DFT results

[PET-MAD-S 1.6 (machine-learned potential)] tetragonal Li2BaSrF6 (space group No. 123): cell volume V (10 atoms) = 118.8 Å³, volume per atom = 11.88 Å³
[r²SCAN] GePb2Si2C4Sn (space group P1): cell volume V (10 atoms) = 161.9 Å³